DFT results

formula & space group & case & theory & remark & result \\
\hline
rhombohedral BSeF & R3m, no. 160 & - & r²SCAN+rVV10 and r²SCAN & - & 11 component of the elastic stiffness tensor in Voigt notation 172 GPa; 12 component of the elastic stiffness tensor in Voigt notation 25.2 GPa; 13 component of the elastic stiffness tensor in Voigt notation 3.8 GPa; 33 component of the elastic stiffness tensor in Voigt notation 28.9 GPa; 44 component of the elastic stiffness tensor in Voigt notation 7.0 GPa; 14 component of the elastic stiffness tensor in Voigt notation -2.9 GPa \\
P12 Pr1 Ru4 & #204 & - & BLYP & - & formation energy -0.53 eV atom⁻¹ \\
tetragonal Ti$_{2}$NbPtN & P4/mmm, no. 123 & - & r2SCAN & - & calculated E$_{g}$^SOC 0.00 eV \\
PbZr2O2 & I4/mmm & - & r2SCAN & - & volume per atom 16.3 Å^3/atom \\
hexagonal CuTaS$_{2}$ & P6$_{3}$mc, no. 186 & - & HSE06 & - & calculated min. direct gap 1.53 eV; calculated E$_{g}$^SOC 0.24 eV; calculated direct band gap with SOC 1.38 eV \\
monoclinic SrPtAg & P2$_{1}$/c, no. 14 & - & r2SCAN & - & spectral reflectance R(λ) at 450 nm 42 %; spectral reflectance R(λ) at 550 nm 44 %; spectral reflectance R(λ) at 633 nm 45 %; spectral reflectance R(λ) at 650 nm 45 % \\
cubic AgInSn(110) slab & F$\bar{4}$3m, no. 216 & 11.7-Å-thick slab & r2SCAN & - & mean distance to the closest neighbouring atom 2.859 angstrom; film thickness (nucleus to nucleus) 9.588 angstrom; minimum distance between any two atoms 2.808 angstrom \\
triclinic ordered Hf$_{0.75}$Zr$_{0.25}$O$_{2}$ & P$\bar{1}$, no. 2 & - & r2SCAN & - & fixed-lattice dE_CBM/dT at 300 K -0.14 meV/K; zero-point shift ΔE$_{CBM}$ excluding lattice expansion -219 meV; CBM renormalization at 300 K without thermal expansion -234 meV \\
tetragonal RbIO$_{4}$ & I4$_{1}$/a, no. 88 & - & r2SCAN & - & ε(0) 5.3 \\
fluorite-type CoF$_{2}$(110) slab & - & outermost layer CoF$_{2}$, subsurface CoF$_{2}$ & r²SCAN+U & - & γ$_{surf}$ 0.79 J m-2 \\
SrLaAgTe3 & C2/m & - & r²SCAN+rVV10 & - & effective mass of electrons 0.40 mₑ \\
LuNiC2 & Amm2 & - & r2SCAN & - & resistivity–mean free path product along the worst axis 67.4 ×10⁻¹⁶ Ω m² \\
tetragonal PtAuNiGa & P4/mmm, no. 123 & 2:2 superlattice & r2SCAN & - & calculated band gap E$_{g}$ 0.00 eV \\
monoclinic ordered Cd$_{0.625}$Zn$_{0.375}$Se & Cm, no. 8 & neutral cadmium-on-zinc antisite (site 1 of 3), 32-atom simulation cell, with respect to the elemental phases & HSE06 & doubtful: it includes the strain energy of another functional's geometry & E$_{f}$ 0.13 eV \\
triclinic C$_{15}$H$_{9}$BrClN$_{2}$O$_{3}$Re & P$\bar{1}$, no. 2 & - & r²SCAN+SOC & - & SOC-induced valence-band spin splitting 0.00 meV; spin-splitting parameter α of the valence band 0.00 eV Å; conduction-band spin splitting 0.00 meV; CB spin-splitting coefficient α 0.00 eV Å \\
cubic ZnRh$_{2}$Se$_{4}$ & Fd$\bar{3}$m, no. 227 & rhodium self-interstitial, Δμ at the growth limit of lowest defect ΔH$_{f}$ & r²SCAN with HSE06 band edges & further charges may be stable & formation energy (E$_{F}$ = E$_{g}$/2) 2.15 eV \\
tetragonal LaRuAsO(100) slab & P4/nmm, no. 129 & 8.2-Å-thick slab & MACE-MPA-0 (machine-learned potential) & - & γ$_{surf}$ 1.25 J m-2 \\
rhombohedral Th$_{3}$N$_{4}$ & R$\bar{3}$m, no. 166 & mobile electrons & HSE06+SOC & - & (S²σ/τ)_max at T = 300 K 21 ×10¹⁰ W/(m K² s); (S²σ/τ)_max at T = 600 K 49 ×10¹⁰ W/(m K² s); (S²σ/τ)_max at T = 900 K 70 ×10¹⁰ W/(m K² s) \\
YHg2Ga2 & I4/mmm & - & r2SCAN & - & theoretical density 9.611 g/cc; mean distance to the closest neighbouring atom 2.812 angstrom; a-axis lattice constant 4.255 angstrom; c 12.01 angstrom; ⟨d$_{NN}$⟩ (Hg site, 5-fold coordination) 2.695 angstrom \\
orthorhombic PaFe$_{2}$B$_{6}$ & Immm, no. 71 & - & r2SCAN & - & calculated band gap E$_{g}$ 0.00 eV \\
triclinic C$_{20}$H$_{10}$BF$_{2}$N$_{3}$S$_{4}$ & P$\bar{1}$, no. 2 & missing hydrogen atom, crystallographic site 2i, (x, y, z) = (0.34, 0.01, 0.49) & r²SCAN+rVV10 with HSE06 band edges & - & unpaired-electron count n$_{unp}$ at a net charge of 0 1; unpaired-electron count n$_{unp}$ at a net charge of -1 0.00 \\
triclinic Ag$_{2}$NbAsO$_{6}$ & P$\bar{1}$, no. 2 & - & r2SCAN & - & volume per atom 14.4 Å^3/atom \\
tetragonal Nb$_{2}$NiRuSn$_{2}$ & I$\bar{4}$2d, no. 122 & calculated at 300 K & r2SCAN & - & frequency below which phonons contribute 50% of κ$_{L}$ in 100 nm grains 89 cm^-1; frequency below which phonons contribute 90% of κ$_{L}$ in 100 nm grains 178 cm^-1 \\
tetragonal RhPt$_{3}$Zn$_{4}$ & P4/mmm, no. 123 & - & r2SCAN & - & spectral reflectance R(λ) at 450 nm 51 %; spectral reflectance R(λ) at 550 nm 55 %; spectral reflectance R(λ) at 633 nm 57 %; spectral reflectance R(λ) at 650 nm 56 % \\